Simulation summary

| crystal | space group | theory | ε2^inter(0.5 eV) | ε2^inter(0.75 eV) | ε2^inter(1 eV) | ε2^inter(1.25 eV) | ε2^inter(1.5 eV) | ε2^inter(2 eV) |
|---|---|---|---|---|---|---|---|---|
| Co2RuGaC | P4/mmm | r²SCAN | 29 | 20 | 22 | 28 | 37 | 23 |